Calculated properties

r²SCAN run on Co7Pt6 (R-3m) finished: magnetic moment = 16.13 μB per formula unit
HSE06+D3 run on β-CuI (P-3m1) finished: magnetic moment = 0.00 μB per formula unit
GGA-PBE run on Cr2RhPt (P4/mmm) finished: magnetic moment = 0.00 μB per formula unit
r2SCAN+rVV10 run on Sr3AlN3 (P2_1/c) finished: magnetic moment = 0.00 μB per formula unit
r²SCAN run on TaPd10Cu4 (I4/m) finished: magnetic moment = 0.00 μB per formula unit
r2SCAN+rVV10 run on K3NaU2Se6 (C2/m) finished: magnetic moment = 4.00 μB per formula unit
r²SCAN run on Mg2FeIr5B2 (P4/mbm) finished: magnetic moment = 0.00 μB per formula unit
r²SCAN run on MgIn2GeN4 (I-42m) finished: magnetic moment = 0.00 μB per formula unit
GGA-PBE run on Be4SiN4 (P-43m) finished: magnetic moment = 0.00 μB per formula unit
r²SCAN run on NaPd2CuZn2 (Cmmm) finished: magnetic moment = 0.00 μB per formula unit
GGA-PBE run on Np2SbO2 (I4/mmm) finished: magnetic moment = 7.0 μB per formula unit
r²SCAN run on Nb6AlC4 (Cmcm) finished: magnetic moment = 0.00 μB per formula unit
r2SCAN+rVV10 run on Ge3As2P (C2/m) finished: magnetic moment = 0.00 μB per formula unit
r²SCAN run on CrFe11Si4 (P4mm) (remark: the magnetic order is undecided) finished: magnetic moment = 0.00 μB per formula unit
HSE run on Hf2N2Se (Immm) finished: magnetic moment = 0.00 μB per formula unit
revTPSS run on IrPtZn2 (P4/mmm) finished: magnetic moment = 0.00 μB per formula unit
r2SCAN+rVV10 run on MnFe2Te3 (P2_1/m) finished: magnetic moment = 0.00 μB per formula unit
rev-vdW-DF2 run on orthorhombic SiSe2 (Ibam) finished: magnetic moment = 0.00 μB per formula unit
r²SCAN run on RhPt2 (Immm) finished: magnetic moment = 2.03 μB per formula unit
DFT-LDA run on Fe6PdNi (P4/mmm) (remark: another spin order may be lower) finished: magnetic moment = 16.72 μB per formula unit
r²SCAN run on PtCu4Al2 (C2/m) finished: magnetic moment = 0.00 μB per formula unit
r²SCAN run on Sr2CaLa (P4mm) finished: magnetic moment = 0.00 μB per formula unit
r²SCAN run on Sc2Ru5B4 (Pbam) finished: magnetic moment = 0.00 μB per formula unit
DFT-LDA run on MnGe4 (Im-3m) (remark: another spin order may be lower) finished: magnetic moment = 2.08 μB per formula unit